DFT results

compound	symmetry	functional	remark	result
trigonal CsErSnI6	P312	r2SCAN+rVV10	4f levels left out	energy above hull 46 meV/atom; density 4.43 g/cm³; formation energy with spin-orbit coupling -1.240 eV/atom
YScMg6	P4/mmm	DFT-r2SCAN	-	states at the Fermi level per eV per atom of its element (Y 4d) 1.07; states at the Fermi level per eV per atom of its element (Sc 3d) 1.20
AuInAs2	C2/m	DFT-r2SCAN	metallic, and in good metals electrons carry most of the heat	bulk over shear modulus 2.02; longitudinal sound speed 3.37 km/s; transverse sound speed 1.84 km/s; mean sound speed 2.05 km/s; Debye temperature 217 K; minimum lattice thermal conductivity 0.49 W/(m K)
tetragonal Ra2InO3Cl	P4/nmm	DFT-r2SCAN	-	mean Bader basin volume (Ra) 27.4 Å³; mean Bader basin volume (In) 12.6 Å³; mean Bader basin volume (O) 15.3 Å³; mean Bader basin volume (Cl) 30.4 Å³
BaLaVO4	Cmcm	DFT-HSE06	doubtful: it includes the strain energy of another functional's geometry	energy of formation -3.0 eV/atom
monoclinic CuTe2Br	P21/c	HSE06 with spin–orbit coupling	-	undoped Seebeck coefficient (best conducting, 600 K) -531 μV/K; undoped Seebeck coefficient (best conducting, 900 K) -467 μV/K; undoped Seebeck coefficient (second, 600 K) -253 μV/K; undoped Seebeck coefficient (second, 900 K) -168 μV/K; undoped Seebeck coefficient (third, 600 K) -29 μV/K; undoped Seebeck coefficient (third, 900 K) -16 μV/K
As–Te–Se glass (14 at.% As, 27 at.% Te and 59 at.% Se)	-	r2SCAN+rVV10	a learned potential made the glass	harmonic heat capacity (500 K) 0.268 J/(g K); harmonic heat capacity (600 K) 0.270 J/(g K)
tetragonal Zr9TiIn2	P4/mmm	DFT-r2SCAN	-	colour CIELAB (L*) 81; colour CIELAB (a*) 1; colour CIELAB (b*) 3; colour CIELAB (C*) 4
C8H9NO2	P21/c	r2SCAN+rVV10	-	mean Bader charge (C) 0.14 e; mean Bader charge (H) 0.17 e; mean Bader charge (O) -1.00 e; mean Bader charge (N) -0.70 e
monoclinic CsTlPb	Cm	DFT-r2SCAN	-	absorption of a small sphere in water (400 to 700 nm) 16 μm²/μm³; absorption of a small sphere in water (700 to 1350 nm) 4.4 μm²/μm³
La3Al2Ga2	Immm	DFT-PBEsol	-	bulk modulus 53 GPa
tetragonal V5MoAl2	P-4m2	DFT-r2SCAN	-	site moments (Mo) -0.08 μB
tetragonal Ho2ZnSb4	P-4m2	r2SCAN+rVV10	-	ratio of the second-greatest to the greatest of the three principal plasma energies 1; share of sunlight that a flat surface absorbs 47 %; transmittance of daylight through a film 200 nm thick 0.00 %; plasmonic quality −ε1/ε2 at 555 nm 0.00; reflectance at 555 nm 46 %; contrast of the reflectance between polarisations at 555 nm 0 points
LiScAuAl	F-43m	DFT-PBEsol	-	lowest optical phonon at the zone centre (negative if imaginary) 176.4 cm⁻¹; mean electronic relative permittivity 19.59; mean lattice thermal conductivity at 300 K 10.45 W/(m K); mean lattice thermal conductivity at 300 K with a single isotope of each element 10.56 W/(m K); long-wavelength refractive index (mean over directions) 4.426; birefringence (extraordinary less ordinary index) 0.000
triclinic C14H15N3O5S2	P1	r2SCAN+rVV10	-	hole mass (at 6° from b) 14 m_e; hole mass (at 7° from the normal to the bc plane) 25 m_e
SrLaMgIn	P4mm	DFT-r2SCAN	-	computed band gap 0.0 eV